Computed values

Crystal, Symmetry, Method, Result
La3Pt3In3H2, P-62m, DFT-r2SCAN, unit-cell volume 222.1 Å³; number of atoms in the cell 11
C2N2S3, Pnma, HSE06+D3(BJ), unit-cell volume (28 atoms) 529.9 Å³
wurtz-stannite Cu2CdSnS4, -, DFT-r2SCAN, unit-cell volume (Z = 2) 339.2 Å³; volume per atom 21.20 Å³
Pb2TeS, Imma, SevenNet-0 (machine-learned potential), unit-cell volume (16 atoms) 513.1 Å³
Mg4HgS5, R-3m, DFT-PBEsol, unit-cell volume (hexagonal axes) 542.2 Å³; number of atoms in the cell 30
K2NiFeO4, I-4, r2SCAN+U, unit-cell volume (Z = 2) 245.1 Å³; volume per atom 15.32 Å³
K2PdH6, Fm-3m, DFT-PBEsol, unit-cell volume (Z = 4) 526.1 Å³
Gd3Pd2In3, P-62m, DFT-r2SCAN, unit-cell volume 191.3 Å³; number of formula units Z 1
TlAlSe2, I4/mcm, MACE-MPA-0 (machine-learned potential), unit-cell volume (16 atoms) 441.5 Å³
LaPd2, P6/mmm, DFT-r2SCAN, unit-cell volume (Z = 1) 67.76 Å³; volume per atom 22.59 Å³
LiH, Fm-3m, DFT-PBE, unit-cell volume (Z = 4) 64.94 Å³
Sc3CuIn2, P4/mmm, HSE12, unit-cell volume (6 atoms) 124.2 Å³
Al4P3Sb, Cm, DFT-r2SCAN, unit-cell volume (16 atoms) 360.4 Å³; volume per atom 22.52 Å³
Ga4AlPSb4, Imm2, DFT-r2SCAN, unit-cell volume 540.6 Å³; number of atoms in the cell 20; volume per atom 27.03 Å³
CdSiO3, P21/c, "MACE-MPA-0 (a learned potential that was trained on PBE), at its own relaxed structure and not DFT's", unit-cell volume 796.8 Å³; number of atoms in the cell 60
Lu8O8H7F, R3m, DFT-r2SCAN, unit-cell volume (hexagonal axes) 848.5 Å³; number of formula units Z 3; volume per atom 11.78 Å³